{"compound": "NpLuO₄", "space_group": "R3̄m", "method": "DFT (r2SCAN)", "energy above hull [meV/atom]": 33, "cohesive energy [eV/atom]": 6.94, "density [g/cm³]": 10.66, "formation energy with spin-orbit coupling [eV/atom]": -3.612}
{"compound": "Pm3̄m Ba₃SnO(100) on a Cmc2₁ MoP₂(021) substrate", "method": "r2SCAN+rVV10", "work of separation [J/m²]": 1.61, "shortest distance across [Å]": 3.05, "contact potential [eV]": -2.16}